DFT results

We ran r2SCAN+U on Cu2GaCrO4 (space group No. 164) and found that its B_0 is 174 GPa.
When NaCuNpSe3 (space group Cmcm) is calculated with r2SCAN meta-GGA, the computed E_gap is 0.89 eV.